Calculated properties

We ran r²SCAN+rVV10 on a NZr<sub>6</sub>(20-21) slab (P-31m) and found that its work function is 3.3 eV.
We ran r²SCAN on a CaMg<sub>6</sub>Sc(10-10) slab (P-6m2) (top layer Sc, then Mg) and found that its work function is 3.5 eV.
When the (11-22) surface of MnVTe3 (P-31c) is calculated with r²SCAN, the work function is 5.1 eV.
When the (001) surface of Co3Ga2Ge2 (Immm) (ending in Ga over Co) is calculated with r²SCAN, the work function is 4.2 eV.
We ran r²SCAN on the (10-11) surface of Mo6Fe7 (R-3m) (ending in Mo over Fe) and found that its work function is 4.2 eV.
When a MoNb<sub>7</sub>(1 0 0) slab (P4/mmm) (top layer 4 Nb, then Nb<sub>3</sub>Mo) is calculated with r²SCAN, the work function is 3.6 eV.
We ran r²SCAN on a Cu3Au-type Mn<sub>3</sub>Rh(1 1 1) slab (top layer Mn<sub>3</sub>Rh, then Mn<sub>3</sub>Rh) and found that its work function is 4.6 eV.
We ran HSEsol on a thin film exposing the (0001) face of Ga<sub>2</sub>Mn<sub>2</sub>Si (about 10 Å thick (on the ordered crystal's own axes), with In for the outermost Ga) (remark: doubtful) and found that its work function is 4.4 eV.
We ran r²SCAN+rVV10 on a Bi<sub>2</sub>SbTe<sub>3</sub>Y<sub>6</sub>(0 0 1) slab (C2/m) (top layer half a plane of Y, then Te and Y) and found that its work function is 3.2 eV.
When the (001) surface of TiMoSi (Pnma) (12.0 Å film) is calculated with HISS, the work function is 4.4 eV.
We ran GGA-PBEsol on a Co<sub>5</sub>CuGa<sub>4</sub>(1 1 0) slab (P4/mmm) (4.0 Å film) and found that its work function is 4.7 eV.
We ran r²SCAN+D3(BJ) on a sheet of SnTiNb2S8 (Cm) (1 layer) and found that its work function is 5.9 eV.
When a Ca<sub>2</sub>Ga<sub>2</sub>SrZn<sub>2</sub>(11-20) slab (R-3m) (4.5 Å film) is calculated with LDA (remark: doubtful), the work function is 2.4 eV.
When a PdPrZn(11-21) slab (P-62m) (top layer 2 Pd, then 2 Pr) is calculated with r²SCAN, the work function is 3.1 eV.
We ran r²SCAN on the (100) surface of filled skutterudite PrRu4Sb12 (4 Sb termination above 4 Ru) and found that its work function is 4.6 eV.
We ran r²SCAN on a Hf<sub>2</sub>Si(1 0 1) slab (Pnma) and found that its work function is 4.1 eV.
We ran r²SCAN on the (101) surface of LaFeRhGe2 (I-4m2) (ending in half a plane of La over Fe) and found that its work function is 2.8 eV.
We ran r²SCAN on the (021) surface of Zr3TlO (Cmcm) and found that its work function is 4.0 eV.
We ran r²SCAN on the (001) surface of CaB4 (P4/mbm) (ending in half a plane of Ca over B) and found that its work function is 2.9 eV.
We ran r²SCAN on a CInLa<sub>3</sub>(1 1 1) slab (Pm-3m) (top layer C, then La<sub>3</sub>In) and found that its work function is 2.8 eV.
When a CoFe<sub>2</sub>Sb<sub>3</sub>(21-30) slab (P6<sub>3</sub>/mmc) is calculated with r²SCAN, the work function is 4.3 eV.
When an Al<sub>2</sub>Ba<sub>3</sub>SiSn(0 1 1) slab (Imm2) (top layer Ba, then Ba and Si) is calculated with r²SCAN, the work function is 2.4 eV.
When the (110) surface of Ta4Mo5 (I4/mmm) (13.6 Å film) is calculated with rev-vdW-DF2, the work function is 4.9 eV.
We ran r²SCAN on an ordered Hf<sub>0.5</sub>Ti<sub>0.5</sub>As(0001) slab (P6<sub>3</sub>mc) (top layer Ti, then As) and found that its work function is 3.8 eV.
We ran r²SCAN on the (110) surface of Fe2MnAl (I4/mmm) and found that its work function is 4.3 eV.
We ran WC on an Ag<sub>5</sub>Au<sub>4</sub>In(1 0 0) slab (C2/m) (7.2 Å film) and found that its work function is 4.4 eV.
When a Co<sub>2</sub>NbSn(1 0 0) slab (Fm-3m) (top layer NbSn, then 2 Co) is calculated with r²SCAN, the work function is 3.9 eV.
When the (10-11) surface of HgInAsSe (R3m) (ending in Hg over As) is calculated with r²SCAN+rVV10, the work function is 4.6 eV.
When a La<sub>3</sub>ScZn<sub>4</sub>(1 1 0) slab (P4/mmm) (12.3 Å film) is calculated with HSE, the work function is 3.2 eV.
We ran r²SCAN on a Co<sub>2</sub>CuY<sub>2</sub>(0 1 1) slab (Immm) (top layer half a plane of Cu, then Co) and found that its work function is 3.5 eV.
When a Be<sub>13</sub>Np(1 0 0) slab (Fm-3c) (top layer 2 Be, then 2 Be and 5 Be) is calculated with r²SCAN, the work function is 5.0 eV.
We ran r²SCAN on a BiIn<sub>5</sub>(10-11) slab (R32) (top layer In, then In and In) and found that its work function is 3.9 eV.